DFT results

formula	space group	functional	remark	result
La₂NiBi	Pnma	PBEsol	-	cell volume 442.7 Å³; number of atoms in the cell 16
HfTa2AlC4	Pmmm	LAK	-	unit cell volume (8 atoms) 89.91 Å³
CuC₆N₂H₁₆Br₄	P-1	r2SCAN+rVV10	-	unit cell volume 660.0 Å³; number of atoms in the cell 58
θ-TaN	-	PBEsol	-	volume of the conventional unit cell (2 atoms) 21.25 Å³; volume per atom 10.62 Å³
SiC	P42/mnm	r2SCAN	-	unit cell volume 85.98 Å³; number of atoms in the cell 8
Heusler Co₂HfSn	-	r2SCAN	-	cell volume 240.8 Å³; number of atoms in the cell 16
Tl6SeI4	P4/mnc	r2SCAN+rVV10	-	unit cell volume 807.6 Å³; number of formula units Z 2
Pb₅SnS₅Se	P3m1	MACE-MPA-0 (machine-learned potential)	-	unit cell volume (12 atoms) 328.2 Å³
Mg₂Au₂Ga	C2/m	PBEsol	-	volume of the conventional unit cell 186.3 Å³; number of atoms in the cell 10; volume per atom 18.63 Å³
Ce₃GeC	Pm-3m	r2SCAN	-	unit cell volume 118.2 Å³; number of atoms in the cell 5
Ir₂Ni₂SiGe₃	Pm	PBE	-	conventional cell volume 116.9 Å³; number of formula units Z 1
Ti6IrSb	Pm-3	optB88-vdW	-	conventional cell volume 133.4 Å³; number of atoms in the cell 8
LiGaS₂	R-3m	PBEsol	-	cell volume V (hexagonal axes, Z = 3) 193.4 Å³
MgBe₂As₂	P-3m1	r2SCAN	-	unit-cell volume (5 atoms) 79.35 Å³
ordered Sn₀.₅Ge₀.₅S	Cm	r2SCAN	doubtful: it relaxed to a cell whose proportions differ from the given one's by over 8%	unit cell volume 186.8 Å³; number of atoms in the cell 8; volume per atom 23.35 Å³
TmCuS₂	Pnma	r2SCAN+rVV10	-	volume of the conventional unit cell 314.9 Å³; number of atoms in the cell 16